{"formula": "Zr8Re", "sg": "R-3", "xc": "DFT-r2SCAN", "unit cell volume (hexagonal axes) [Å³]": 598.9, "number of atoms in the cell": 27, "volume per atom [Å³]": 22.18}
{"formula": "RuPdGa2", "sg": "Fm-3m", "xc": "PET-OMat-S (machine-learned potential)", "unit cell volume (Z = 4) [Å³]": 229.5, "volume per atom [Å³]": 14.34}